Computed values

1. lithium mercury arsenide (LiHgAs) in F-43m: PET-OMat-S (machine-learned potential) cell volume V 261.4 Å³, number of atoms in the cell 12
2. barium cobalt oxide (BaCo2O4) in P21/m: r²SCAN+U unit cell volume 172.6 Å³, number of atoms in the cell 14, volume per atom 12.33 Å³
3. La2PdPtIn2Ga4 in C222: GGA-PBEsol conventional cell volume 407.8 Å³, number of formula units Z 2
4. Pt2Ga13 in P-1: r²SCAN cell volume V 271.4 Å³, number of atoms in the cell 15
5. Au2CuAsO4 in P1: r²SCAN cell volume V (8 atoms) 117.7 Å³, volume per atom 14.71 Å³
6. ordered Mg0.25Hg0.75Te in Amm2: r²SCAN unit-cell volume 561.0 Å³, number of atoms in the cell 16
7. GeSi3 in P-4m2: GFN1-xTB (tight binding) cell volume V 90.23 Å³, number of formula units Z 1, volume per atom 22.56 Å³
8. KCaI3 in R-3: MS-PBEl unit cell volume (hexagonal axes) 1470 Å³, number of atoms in the cell 30